[Boltzmann equation in the hybrid HSE06] ZrSiO₄ [I4₁/amd]: share of the lattice thermal conductivity that is tunnelling between modes at 300 K by the Boltzmann equation in HSE06 = 1.94 %, ratio of the best direction's lattice thermal conductivity to the worst's at 300 K by the Boltzmann equation in HSE06 = 1.22, lattice thermal conductivity in its worst direction at 300 K by the Boltzmann equation in HSE06 = 19.43 W/(m K), mean width of the phonons, as a share of their frequency, in HSE06 at 300 K = 0.9 %, mean lattice thermal conductivity in HSE06 at 300 K = 20.84 W/(m K) [measured: thermal conductivity = 0.05 W/(cm K) (zircon, ceramic)]
[Boltzmann equation in the hybrid HSE06] NiMgLa₂O₆ [R3̄]: share of the lattice thermal conductivity that is tunnelling between modes at 300 K by the Boltzmann equation in HSE06 = 13.95 %, ratio of the best direction's lattice thermal conductivity to the worst's at 300 K by the Boltzmann equation in HSE06 = 1.23, lattice thermal conductivity in its worst direction at 300 K by the Boltzmann equation in HSE06 = 2.48 W/(m K), mean width of the phonons, as a share of their frequency, in HSE06 at 300 K = 3.0 %, mean lattice thermal conductivity in HSE06 at 300 K = 2.67 W/(m K)